At the r2SCAN meta-GGA level, NbNiIn [#107] shows a real part of the relative permittivity at 633 nm of 13 and an imaginary part of the dielectric constant at a wavelength of 633 nm of 22.
According to HSE06 hybrid DFT, Al₂Te₂BrCl [#8] has a calculated minimum direct band gap of 3.10 eV, a calculated band gap in the presence of spin-orbit coupling of 2.71 eV and a calculated minimum direct band gap with spin-orbit coupling of 2.97 eV.
At the r2SCAN+rVV10 level, C₂₈H₃₀N₄O₄ [#2] shows an avg. Bader vol. (C) of 9.6 Å^3, an avg. Bader vol. (H) of 6.1 Å^3, an avg. Bader vol. (O) of 16.1 Å^3 and an avg. Bader vol. (N) of 14.7 Å^3.
At the r2SCAN meta-GGA level, willemite (zinc silicate) shows a V_zz at the Si nucleus of 0.54 ×10²¹ V/m² and an EFG asymmetry (Si) of 0.93.